Calculated properties

According to PET-OMat-S (machine-learned potential), the calcium hafnium oxide Ca6HfO8 in Fm-3m has a unit cell volume of 887.2 Å³, a number of atoms in the cell of 60 and a volume per atom of 14.79 Å³. According to PET-OMat-S+D3(BJ) (machine-learned potential), the copper magnesium chloride Cu2MgCl4 in Ama2 has a unit cell volume of 596.7 Å³ and a number of formula units Z of 4.